Computed values

[DFT (r2SCAN)] Hf2Ni2Cu (P4/mbm, #127): number of 5d electrons per hafnium atom in filled states = 3.2, centre of gravity of the occupied Hf 5d states with respect to the Fermi energy = -2.62 eV, number of 3d electrons per nickel atom in filled states = 8.8, centre of gravity of the occupied Ni 3d states with respect to the Fermi energy = -2.46 eV, number of 3d electrons per copper atom in filled states = 9.7, centre of gravity of the occupied Cu 3d states with respect to the Fermi energy = -3.03 eV